Simulation summary

With r2SCAN with HSE06 band edges, we obtain for Mn on In's site in InAlN2 (Pna21) an E(2+/+) - E_VBM of 1.02 eV, an E_CBM - E(2+/+) of 1.76 eV, an E(+/0) - E_VBM of 1.43 eV, an E_CBM - E(+/0) of 1.35 eV, an E(0/−) - E_VBM of 2.02 eV and an E_CBM - E(0/−) of 0.75 eV. With r2SCAN+rVV10 with HSE06 band edges, we obtain for Li_Zn in Y2ZnSe4 (No. 227) an E(0/−) - E_VBM of 0.05 eV and an E_CBM - E(0/−) of 1.01 eV. With PBE0, we obtain for the (Sc_Zr + Si_Zr) complex in baddeleyite (ZrO2) (remark: the host may rearrange around Sc_Zr–Si_Zr(+1)) an E(+/0) - E_VBM of 0.89 eV. Calculations on the (Y_Sn + Y_Sn) complex in romarchite (SnO) with HSE06 yield an E(2+/0) - E_VBM of 0.39 eV. Calculations on Sc_W in Sc2WO6 (No. 136) with DD-RSH-CAM (remark: further charges may be stable) yield an E(−/2−) - E_VBM of 0.83 eV, an E_CBM - E(−/2−) of 4.04 eV, an E(2−/3−) - E_VBM of 1.94 eV and an E_CBM - E(2−/3−) of 2.93 eV. Calculations on Vac_S in ZnGaAsS (No. 160) with r2SCAN with HSE06 band edges (remark: further charges may be stable) yield an E(2+/0) - E_VBM of 0.42 eV, an E_CBM - E(2+/0) of 1.50 eV, an E(0/2−) - E_VBM of 1.53 eV and an E_CBM - E(0/2−) of 0.39 eV. With HSE06, we obtain for Ba on Hf's site next to Ca on Hf's site in monoclinic HfO2 (P21/c) (remark: the host may rearrange around Ba_Hf–Ca_Hf(+1); a lower state of Ba_Hf–Ca_Hf(+1) may be missing; the host may rearrange around Ba_Hf–Ca_Hf(0)) an E(+/0) - E_VBM of 0.84 eV and an E_CBM - E(+/0) of 4.85 eV. With r2SCAN with HSE06 band edges, we obtain for Nb_Ti in Cs3LiTi7O16 (No. 1) (site 1a at 0.28 0.4 0.37) an E(+/0) - E_VBM of 3.80 eV and an E_CBM - E(+/0) of 0.76 eV.